| Compound | Symmetry | Theory | Theoretical electronic band gap [eV] |
|---|---|---|---|
| BaTiTa2O8 | C2/m | HSE06 | 4.66 |
| CeSnAsN | R-3m | r2SCAN+rVV10 | 0.29 |
| SbClBr<sub>2</sub> | No. 1 | DD-RSH-CAM+SOC | 4.75 |
| Sr<sub>2</sub>Ga<sub>2</sub>O<sub>5</sub> | No. 61 | HSE06 | 4.82 |